First-principles data

## Nd(NO3)(SO4)·3H2O [P21/m]
r²SCAN+rVV10 results
electron density-of-states effective mass: 6.9 m₀
effective density of states in the conduction band at 300 K: 4.6e+20 per cm³
energy of the next conduction band above the lowest one: 0.14 eV
valence-band hole effective mass: 8.5 m₀
valence band DOS mass: 10 m₀
effective density of states for holes at T = 300 K: 8.2e+20 per cm³

## Cs2CoPd2S4 [Fmmm]
r²SCAN+rVV10 results
electron density-of-states effective mass: 2.6 m₀
effective density of states in the conduction band at 300 K: 1.1e+20 per cm³
spacing of the two lowest conduction bands in the spin channel of the CBM: 0.04 eV
valence band DOS mass: 13 m₀
effective density of states for holes at T = 300 K: 1.2e+21 per cm³
E(VB) − E(VB−1) in the spin channel of the valence-band maximum: 0.09 eV

## CsAlTe2 [C2/c]
r²SCAN+rVV10 results
electron density-of-states effective mass: 1.4 m₀
effective density of states in the conduction band at 300 K: 4.1e+19 per cm³
energy of the next conduction band above the lowest one: 0.60 eV
valence-band hole effective mass: 1.1 m₀
valence band DOS mass: 1.7 m₀
effective density of states for holes at T = 300 K: 5.4e+19 per cm³

## Cs2BaCl4 [Pbam]
r²SCAN+rVV10 results
electron density-of-states effective mass: 0.54 m₀
effective density of states in the conduction band at 300 K: 1e+19 per cm³
energy of the next conduction band above the lowest one: 0.43 eV
valence-band hole effective mass: 10 m₀
valence band DOS mass: 11 m₀
effective density of states for holes at T = 300 K: 9.3e+20 per cm³

## Cs2Ce2O5 [C2/m]
r²SCAN results
electron density-of-states effective mass: 23 m₀
effective density of states in the conduction band at 300 K: 2.7e+21 per cm³
energy of the next conduction band above the lowest one: 0.01 eV
valence-band hole effective mass: 3.8 m₀
valence band DOS mass: 3.9 m₀
effective density of states for holes at T = 300 K: 1.9e+20 per cm³

## cadmium selenite [Pnma]
r²SCAN results
electron density-of-states effective mass: 1.3 m₀
effective density of states in the conduction band at 300 K: 3.8e+19 per cm³
energy of the next conduction band above the lowest one: 0.55 eV
valence-band hole effective mass: 3.1 m₀
valence band DOS mass: 5.0 m₀
effective density of states for holes at T = 300 K: 2.8e+20 per cm³

## OsBr3Cl2 [P-1]
r²SCAN+rVV10 results
electron density-of-states effective mass: 7.2 m₀
effective density of states in the conduction band at 300 K: 4.8e+20 per cm³
spacing of the two lowest conduction bands in the spin channel of the CBM: 0.01 eV
valence-band hole effective mass: 2.1 m₀
valence band DOS mass: 5.1 m₀
effective density of states for holes at T = 300 K: 2.9e+20 per cm³

## Ag5BiF8 [I-4m2]
r²SCAN results
electron density-of-states effective mass: 2.3 m₀
effective density of states in the conduction band at 300 K: 8.6e+19 per cm³
energy of the next conduction band above the lowest one: 2.91 eV
valence-band hole effective mass: 8.9 m₀
valence band DOS mass: 15 m₀
effective density of states for holes at T = 300 K: 1.5e+21 per cm³